Formula; Symmetry; Method; Result
PdAuPb4; I422; r2SCAN; "volume of the conventional unit cell 300.4 Å³; number of formula units Z 2"
tetragonal CaLa2Hg3; No. 123; BEEF-vdW; volume of the conventional unit cell (Z = 1) 181.2 Å³
half-Heusler TiPtSn; -; r2SCAN; "volume of the conventional unit cell 237.0 Å³; number of formula units Z 4"
monoclinic Tl2SnS2; No. 14; r2SCAN+rVV10; "volume of the conventional unit cell (Z = 4) 554.4 Å³; volume per atom 27.72 Å³"
monoclinic Na4AuIBrCl; No. 10; r2SCAN; "volume of the conventional unit cell (8 atoms) 216.7 Å³; volume per atom 27.09 Å³"
Y2S3; R-3c; r2SCAN+rVV10; volume of the conventional unit cell (hexagonal axes, 30 atoms) 754.5 Å³
Ta3Ru8Al5; Pm-3m; r2SCAN; volume of the conventional unit cell (16 atoms) 227.2 Å³
Ruddlesden-Popper barium orthostannate; No. 139; CHGNet 0.3.0 (machine-learned potential); "volume of the conventional unit cell (14 atoms) 239.3 Å³; volume per atom 17.09 Å³"
WMn2B4; Immm; r2SCAN; "volume of the conventional unit cell 119.6 Å³; number of formula units Z 2; volume per atom 8.540 Å³"
hexagonal Hf2Te; No. 194; optB86b-vdW; "volume of the conventional unit cell 139.0 Å³; number of atoms in the cell 6"
triclinic copper selenite; No. 2; r2SCAN; "volume of the conventional unit cell (30 atoms) 406.2 Å³; volume per atom 13.54 Å³"
Ni4AgCuIn2; Pm; PBE; "volume of the conventional unit cell (8 atoms) 114.4 Å³; volume per atom 14.30 Å³"